hexagonal Mo2GaC in #194 (using the Hf2GaC cell parameters) was studied in PBEsol+DMFT, where its Sommerfeld coefficient γ equals 8.664 mJ/(mol K²).
tetragonal TiRh was studied in PBEsol+DMFT, where its Sommerfeld coefficient γ equals 7.740 mJ/(mol K²). Measurements on TiRh (phase not stated) find a Sommerfeld coefficient of 4.92 mJ/(mol K²) (low-temperature specific heat).
Within PBEsol+DMFT, cubic LaMnAl3 in #221 is found to have a Sommerfeld coefficient γ of 5.095 mJ/(mol K²).
Within PBEsol+DMFT, tetragonal TiAg2 in #129 is found to have a Sommerfeld coefficient γ of 5.007 mJ/(mol K²).
hexagonal YRu3AlSn in #187 was studied in PBEsol+DMFT, where its Sommerfeld coefficient γ equals 22.398 mJ/(mol K²).
Within PBEsol+DMFT, tetragonal V2Sn in #139 (-1% biaxial strain parallel to (100)) is found to have a Sommerfeld coefficient γ of 6.930 mJ/(mol K²).
trigonal Co5Pd in #164 was studied in PBEsol+DMFT, where its Sommerfeld coefficient γ equals 89.16 mJ/(mol K²).
tetragonal Co2HfSi2 in #139 was studied in PBEsol+DMFT, where its Sommerfeld coefficient γ equals 7.330 mJ/(mol K²).
hexagonal VFeSb in #194 (-1.5% [1-100] uniaxial strain) was studied in PBEsol+DMFT, where its Sommerfeld coefficient γ equals 18.423 mJ/(mol K²).
monoclinic Sn2TiTe2Se4 in #12 ((001)-plane biaxial strain: -3%, cell clamped out of plane) was studied in PBEsol+DMFT, where its Sommerfeld coefficient γ equals 9.279 mJ/(mol K²).
orthorhombic ZrRhPtAu in #47 was studied in PBEsol+DMFT, where its Sommerfeld coefficient γ equals 0.872 mJ/(mol K²).
hexagonal TiFe6Ge4Si2 in #191 (+1.5% [1-100] uniaxial strain) was studied in PBEsol+DMFT, where its Sommerfeld coefficient γ equals 144.8 mJ/(mol K²).
Within PBEsol+DMFT, trigonal ordered Zr0.5Ti0.5C in #164 is found to have a Sommerfeld coefficient γ of 0.784 mJ/(mol K²).
Within PBEsol+DMFT, tetragonal Ti3Pd5 in #123 (-1.5% biaxial strain parallel to (001)) is found to have a Sommerfeld coefficient γ of 14.448 mJ/(mol K²).
Within PBEsol+DMFT, cubic TiRu2Ga in #225 (using the TiCo2Ga cell parameters) is found to have a Sommerfeld coefficient γ of 7.976 mJ/(mol K²).
Within PBEsol+DMFT, tetragonal WRu2Si in #123 is found to have a Sommerfeld coefficient γ of 5.332 mJ/(mol K²).